Li₄Ba₃Sn₂N₆ (C2/m) was studied in r2SCANh, where its volume of the conventional unit cell (Z = 2) equals 468.9 Å³.